[r2SCAN+rVV10] Ba2GaBi4 (I4/mmm): Ba-5d N(E_F) per eV per Ba atom = 0.25, Ga-4s N(E_F) per eV per Ga atom = 0.022, Ga-4p N(E_F) per eV per Ga atom = 0.26, Bi-6s N(E_F) per eV per Bi atom = 0.036, Bi-6p N(E_F) per eV per Bi atom = 0.50
[r2SCAN+U shifted to the HSE06 gap] Y2ZnMnO6 (P21/c): energy at which direct absorption first reaches 1 per micrometre = 3.84 eV, calculated absorption edge offset above E_g = 0.28 eV, energy at which direct absorption first reaches 10 per micrometre = 4.00 eV, absorption coefficient at 589 nm from direct transitions = 0.00 per μm, theoretical maximum power conversion efficiency of a 0.5 μm thick solar cell from direct absorption = 0.2 %
[r2SCAN with HSE06 band edges] BaAl(BO3)F2 (P-62c), O vacancy (remark: further charges may be stable): number of unpaired spins in charge state +2 = 0.00, number of unpaired spins in charge state 0 = 0.00, number of unpaired spins in charge state -1 = 1, number of unpaired spins in charge state -2 = 0.00
[r2SCAN+SOC] Ti₄MoC₄ (No. 87), (001) face, film 8.6 angstroms in thickness: work function = 3.99 eV
[r2SCAN meta-GGA] CoPt₂ (No. 63): minimum cobalt–platinum bond distance d_min = 2.64 Å
[LAK] ordered SnCdS₀.₅Se₁.₅ (No. 160) (remark: doubtful: it includes the strain energy of another functional's geometry): heat of formation = -0.48 eV/atom
[r2SCAN meta-GGA] NiIrCu₂ (No. 12): mean Bader basin volume V_Bader of Ni = 10.6 Å3, mean Bader basin volume V_Bader of Ir = 16.3 Å3, mean Bader basin volume V_Bader of Cu = 10.6 Å3
[r2SCAN meta-GGA] ordered LiBr₀.₅Cl₀.₅ (No. 123), (100) face: surface energy σ = 0.22 J/m²
[r2SCAN meta-GGA] Sr₂LaRuO₆ (No. 14): rms atomic displacement of strontium per Cartesian direction at 298 K = 0.094 Å, rms atomic displacement of lanthanum per Cartesian direction at 298 K = 0.076 Å, rms atomic displacement of ruthenium per Cartesian direction at 298 K = 0.059 Å, rms atomic displacement of oxygen per Cartesian direction at 298 K = 0.099 Å
[r2SCAN with HSE06 band edges] trirutile zinc tantalate, N at the O position (N_O), 4f position, fractional coordinates 0.31, 0.31, 0: ZPL (e⁻ capture at q = 0) = 3.02 eV, relaxation energy E_rel (electron capture, initial charge 0) = 1.36 eV, average vibrational quantum for electron capture by a centre of charge 0 = 59 meV, lower bound on the Huang–Rhys factor S for electron capture in charge state 0 = 23.0, classical barrier for electron capture by multiphonon emission at a center of charge 0 = 0.51 eV, E_em (radiative e⁻ capture, initial charge 0) = 1.66 eV
[r2SCAN meta-GGA] orthorhombic cesium lead bromide: lattice constant a = 8.457 Å, b-axis lattice constant = 11.810 Å, cell length c = 8.120 Å [experiment: a = 5.874 Å (perovskite, on the paper's own axes)]
[r2SCAN meta-GGA] RuCu₂Al₃ (No. 123): electric field gradient V_zz at Ru = 4.62 ×10²¹ V/m², EFG asymmetry parameter η at the Ru site = 0.00, Ru quadrupolar coupling constant C_Q (absolute value) = 51.4 MHz, highest-frequency Ru NQR line = 15.4 MHz, electric field gradient V_zz at Cu = -3.33 ×10²¹ V/m², EFG asymmetry parameter η at the Cu site = 0.00